{"formula": "Ca-Pd-In compound Ca6Pd5In", "sg": "Immm", "xc": "r²SCAN", "ρλ along the worst axis [×10⁻¹⁶ Ω m²]": 17.7}
{"formula": "C8H14ClGaN6S2", "sg": "P-1", "case": "F_Cl defect, in equilibrium with the phases into which the crystal would decompose", "xc": "r²SCAN+rVV10 with HSE06 band edges", "formation energy at the VBM for charge state 0 [eV]": -0.03}
{"formula": "2H-WTe2", "case": "Ti_W defect, 25% Ti", "xc": "HSE", "calculated energy gap between occupied and unoccupied states [eV]": 0.118}
{"formula": "Cd2YBiO6", "sg": "R3", "xc": "PET-OMat-S (machine-learned potential)", "stiffness matrix element C44 [GPa]": 54.55, "Poisson's ratio from the Hill-averaged bulk and shear moduli": 0.319, "longitudinal acoustic velocity (polycrystalline average) [km s⁻¹]": 5.241, "polycrystalline shear wave velocity [km s⁻¹]": 2.701, "Debye characteristic temperature from elastic data [K]": 369.5}
{"formula": "ZnO0.929Se0.071", "sg": "P63mc", "case": "random substitutional alloy", "xc": "r²SCAN", "enthalpy of mixing [meV per atom]": 43.3, "alloy interaction parameter [eV per shared site]": 1.306, "crystallographic density Dx [g/cc]": 5.76, "volume expansion relative to Vegard's rule [%]": -0.5}
{"formula": "C30H26N4S4", "sg": "P-1", "xc": "r²SCAN", "band gap Eg neglecting spin-orbit coupling (r2SCAN) [eV]": 3.17}
{"formula": "CdBeGe2As4", "sg": "I-4", "case": "(001) surface plane, outermost layer half a layer of As, subsurface BeGe, from the bulk band edges", "xc": "HSE", "surface electron affinity (EA) [eV]": 4.44}
{"formula": "La-Ru-Sn compound La3RuSn", "sg": "Pm", "case": "99Ru Mössbauer effect", "xc": "r²SCAN", "average Mössbauer isomer shift (IS) referenced to ruthenium metal [mm/s]": -0.04}